Calculations on Sc2(SeO4)3 [P21/c, no. 14] with r2SCAN yield a theoretical least direct gap of 4.67 eV.
With HSE06, we obtain for CaTiO3 [Cmcm] a theoretical least direct gap of 3.67 eV and a theoretical band gap with spin-orbit coupling of 3.66 eV. Measurements on CaTiO3 (Pnma) find a band gap of 3.5 eV (powder). Measurements on CaTiO3 (orthorhombic perovskite, Pnma) find a smallest direct gap of 3.5 eV (Gamma-Gamma, approximate).
Calculations on BiRh(SeO3)3 [P212121] with HSE06 yield a theoretical least direct gap of 3.41 eV, a theoretical band gap with spin-orbit coupling of 3.06 eV and a theoretical least direct gap with spin-orbit coupling of 3.08 eV.
Calculations on CeZnPN [R-3m, no. 166] with HSE06 yield a theoretical least direct gap of 1.23 eV and a theoretical band gap with spin-orbit coupling of 1.15 eV.
With HSE06, we obtain for Cs2CdH2Br6 [C2/m, no. 12] a theoretical least direct gap of 3.92 eV and a theoretical band gap with spin-orbit coupling of 3.80 eV.
With HSE06, we obtain for Pb2TiO3(TeO3) [R3, no. 146] a theoretical least direct gap of 3.90 eV, a theoretical band gap with spin-orbit coupling of 3.57 eV, a density of 7.43 g/cm³ and an energy above competing phases of 112 meV/atom.
Calculations on Mg3HgS4 [P-43m, no. 215] with HSE06 yield a theoretical least direct gap of 3.02 eV.
With HSE06, we obtain for β-tin tetraborate a theoretical least direct gap of 5.44 eV and a theoretical band gap with spin-orbit coupling of 4.75 eV.